Simulation summary

Na3NbS2Se2 [#42] by PBEsol → unit cell volume 759.8 Å³, number of formula units Z 4
MgLa3Ru [#221] by r²SCAN → unit cell volume 169.3 Å³, number of atoms in the cell 5, volume per atom 33.87 Å³
Mg2Fe3Ga [#166] by SevenNet-l3i5 (machine-learned potential) → unit cell volume (hexagonal axes, Z = 3) 262.0 Å³
BaPt2P [I41/amd] by r²SCAN+rVV10 → unit cell volume (16 atoms) 413.9 Å³, volume per atom 25.87 Å³
La2Ni4GeSb3 [#115] by r²SCAN → unit cell volume (Z = 1) 194.0 Å³, volume per atom 19.40 Å³
MoSeBr3 [#12] by r²SCAN+rVV10 → unit cell volume 525.2 Å³, number of atoms in the cell 20
half-Heusler hafnium nickel stannide [#216] by PBEsol → unit cell volume (Z = 4) 220.1 Å³
rock-salt HfN [Fm-3m] by PBE → unit cell volume (Z = 4) 94.06 Å³